We ran HSE06 on BaIn₄Sb₂ (010) (#12) (7.6 Å thick layer) and found that its calculated VBM–CBM gap is 0.00 eV.
We ran r²SCAN+rVV10 with HSE06 band edges on P63/mmc Ta4AlC3(0001) on Pn-3m Cu2O(111) (remark: this method failed a lab check: a barrier's change between two metals on one substrate) and found that its electron barrier height is 0.642 eV and its hole barrier height is 1.31 eV.
When TiW(111) [bcc (111)] deposited on HfN(100), lattice match 2 is calculated with r²SCAN+rVV10, the W_sep is 3.85 J/m², the shortest interfacial contact distance is 2.04 Å and the work function of the film minus that of the substrate is 1.20 eV.
When the neutral O vacancy (VO) in La₅Ir₂O₁₂ (#12) (O-rich limit) is calculated with r²SCAN, the E_f is 3.12 eV.
We ran r²SCAN+rVV10 with HSE06 band edges on the GaAs(100)/Ba₃In₂O₆(001) heterointerface and found that its VBO (film − the substrate) is 2.11 eV and its CBO (film − the substrate) is 1.30 eV.
We ran HSE06 on BeP₂ (001) (#15) (top layer BeP, then 2 P, from the bulk band edges) and found that its surface EA is 3.74 eV.
We ran r²SCAN on CaH₂P₂O₇ (#15) and found that its occupation n_1s per H atom is 0.4, its occupied H 1s band center relative to the valence band maximum is -7.17 eV, its occupation n_3p per P atom is 1.1, its occupied P 3p band center relative to the valence band maximum is -4.97 eV, its occupation n_2p per O atom is 5.1 and its occupied O 2p band center relative to the valence band maximum is -2.54 eV.
We ran HSE06 on Cs₂InPu₃O₁₂ (#166) and found that its calculated VBM–CBM gap is 2.07 eV.
When Rh2AuIn (P4/mmm) is calculated with r²SCAN, the imaginary part of the interband dielectric function at 3 eV is 12 and the imaginary part of the interband dielectric function at 5 eV is 6.2.
When InGa2AlN2Sb2 (Pm) is calculated with GGA-PBEsol, the E_f is -0.08 eV/atom.
We ran r²SCAN on VAs (I41md) and found that its PDOS(E_F) of vanadium 3d orbitals per eV per atom of V is 0.36, its PDOS(E_F) of arsenic 4s orbitals per eV per atom of As is 0.001 and its PDOS(E_F) of arsenic 4p orbitals per eV per atom of As is 0.026.
We ran HSE06 on a Mo dopant on a Si site (MoSi) in zircon-type HfSiO₄ and found that its 0–0 transition energy for hole capture starting from charge state 0 is 3.64 eV, its relaxation energy for hole capture in charge state 0 is 1.06 eV, its mean phonon energy ħω for hole capture at q = 0 is 88 meV, its lower bound on the HR factor for hole capture at charge 0 is 12.2, its classical hole capture barrier (q = 0) is 1.56 eV and its peak emission energy E_em for hole capture at charge 0 (if radiative) is 2.57 eV.
When NbRuAu (#63) is calculated with r²SCAN, the L* is 82, the a* value is 1, the b* is 1 and the chroma in the CIE L*a*b* colour space is 1.
We ran r²SCAN on Zr₃AsN (#63) and found that its bulk modulus B is 170 GPa.
When C₁₆H₈Br₂N₂ (#9) is calculated with r²SCAN+rVV10, the mean net atomic charge of C from Bader analysis is 0.12 e, the mean net atomic charge of H from Bader analysis is 0.08 e, the mean net atomic charge of N from Bader analysis is -1.26 e and the mean net atomic charge of Br from Bader analysis is 0.01 e.
We ran r²SCAN+rVV10 on C₆H₁₅N₃O₁₀P₂ (#4) and found that its E_f is -0.94 eV/atom.